DFT-r2SCAN predicts that Au₂Ba₁₃ in P-1 has a magnetic polarization J of 0.001 T and an electron spin polarisation at ε_F of 2 %. DFT-r2SCAN gives GaSrGe in P6₃/mmc a magnitude of the Ge quadrupole coupling constant of 12.7 MHz and a highest ν_NQR(Ge) of 2.11 MHz.